DFT results

Calculations on InS (P-6m2, hexagonal) with r2SCAN+rVV10 yield a volume of the conventional unit cell (8 atoms) of 210.6 Å³.
With r2SCAN+rVV10, we obtain for Ni2SrLiN2 (Amm2, orthorhombic) a volume of the conventional unit cell (12 atoms) of 178.7 Å³.
With r2SCAN meta-GGA, we obtain for ordered LiMg0.5Cd0.5 (F-43m, cubic) a volume of the conventional unit cell of 307.7 Å³, a number of atoms in the cell of 16 and a volume per atom of 19.23 Å³.
Calculations on IrHf2LuGeAs (Pmmn, orthorhombic) with r2SCAN meta-GGA yield a volume of the conventional unit cell of 236.3 Å³ and a number of formula units Z of 2.
With r2SCAN meta-GGA, we obtain for NiBaGe (Pnma, orthorhombic) a volume of the conventional unit cell (Z = 4) of 315.4 Å³ and a volume per atom of 26.28 Å³.
With r2SCAN+rVV10, we obtain for Cr3Al4Te10 (R3m, rhombohedral) a volume of the conventional unit cell (hexagonal axes, Z = 6) of 2964 Å³ and a volume per atom of 29.06 Å³.
With GGA-PBEsol, we obtain for Al4Ni3Ag (P4/mmm, tetragonal) a volume of the conventional unit cell (Z = 1) of 101.7 Å³.
With r2SCAN+rVV10, we obtain for alpha-KHF2 (I4/mcm, tetragonal) a volume of the conventional unit cell (Z = 4) of 206.7 Å³.
With GGA-PBE, we obtain for NbTaC2 (P4/mmm, tetragonal) a volume of the conventional unit cell of 45.00 Å³, a number of formula units Z of 1 and a volume per atom of 11.25 Å³.
Calculations on Al2Co3W (P4/mmm, tetragonal) with GGA-PBEsol yield a volume of the conventional unit cell (Z = 1) of 70.13 Å³.
With GGA-PBE, we obtain for GaSb a volume of the conventional unit cell (Z = 4) of 240.1 Å³ and a volume per atom of 30.01 Å³.
Calculations on WNiLaNaO6 (P2_1/m, monoclinic) with r2SCAN+U yield a volume of the conventional unit cell of 238.4 Å³ and a number of atoms in the cell of 20.
With optB88-vdW, we obtain for Al6Ni4CoIr (I4mm, tetragonal) a volume of the conventional unit cell of 295.4 Å³, a number of formula units Z of 2 and a volume per atom of 12.31 Å³.
With r2SCAN meta-GGA, we obtain for CuAgO2 (C2/m, monoclinic) a volume of the conventional unit cell (8 atoms) of 96.08 Å³.
Calculations on Ir2Lu5 (C2/c, monoclinic) with GGA-PBEsol yield a volume of the conventional unit cell of 657.2 Å³ and a number of formula units Z of 4.
With r2SCAN meta-GGA, we obtain for Ti2Rb2O5 (Cmce, orthorhombic) a volume of the conventional unit cell (36 atoms) of 775.1 Å³ and a volume per atom of 21.53 Å³.
Calculations on Hf2Si (I4/mcm) with PET-OMat-S (machine-learned potential) yield a volume of the conventional unit cell (12 atoms) of 224.5 Å³ and a volume per atom of 18.71 Å³.
Calculations on alpha-quartz GeO2 (P3_121, trigonal) with r2SCAN+rVV10 yield a volume of the conventional unit cell of 118.6 Å³, a number of formula units Z of 3 and a volume per atom of 13.18 Å³.
With PET-MAD-S 1.6 (machine-learned potential), we obtain for SnAl2ZnN4 (Pm, monoclinic) a volume of the conventional unit cell of 95.24 Å³, a number of atoms in the cell of 8 and a volume per atom of 11.90 Å³.
Calculations on TlPu2I6 (P-31m) with r2SCAN+U yield a volume of the conventional unit cell (Z = 1) of 431.4 Å³.
Calculations on IrNiCa2N2 (Pmmm, orthorhombic) with r2SCAN meta-GGA yield a volume of the conventional unit cell of 93.54 Å³ and a number of formula units Z of 1.
Calculations on Pb3S2Te (C2/m, monoclinic) with HSE06 hybrid DFT yield a volume of the conventional unit cell (12 atoms) of 351.0 Å³.
With r2SCAN meta-GGA, we obtain for LaRh3Sn2 (P6mm) a volume of the conventional unit cell of 121.9 Å³, a number of formula units Z of 1 and a volume per atom of 20.32 Å³.
With r2SCAN meta-GGA, we obtain for OsNi2Re2W (P2_1/m, monoclinic) a volume of the conventional unit cell of 160.2 Å³ and a number of formula units Z of 2.
Calculations on tetragonal NbGdO4 with SevenNet-l3i5 (machine-learned potential) yield a volume of the conventional unit cell (24 atoms) of 317.6 Å³.
With HSE06+D3, we obtain for C14H4Te12 (P2_1, monoclinic) a volume of the conventional unit cell of 1341 Å³ and a number of atoms in the cell of 60.
With r2SCAN+rVV10, we obtain for RhCoIr2Ba2B4 (C222, orthorhombic) a volume of the conventional unit cell of 336.6 Å³ and a number of atoms in the cell of 20.
Calculations on Ag2HgSnS2Se2 (Fmm2) with HSE06 hybrid DFT yield a volume of the conventional unit cell (32 atoms) of 849.9 Å³ and a volume per atom of 26.56 Å³.
With r2SCAN+D4, we obtain for Ta2Se (P4/nmm, tetragonal) a volume of the conventional unit cell (Z = 2) of 114.5 Å³ and a volume per atom of 19.09 Å³.
With B3PW91, we obtain for CuZn2AlS4 (I-4) a volume of the conventional unit cell (16 atoms) of 309.8 Å³.
Calculations on OsGaSr2O6 (I4/m, tetragonal) with r2SCAN meta-GGA yield a volume of the conventional unit cell (Z = 2) of 239.4 Å³ and a volume per atom of 11.97 Å³.
Calculations on Co3Nb2O8 (P-1) with SevenNet-l3i5 (machine-learned potential) yield a volume of the conventional unit cell (13 atoms) of 148.9 Å³.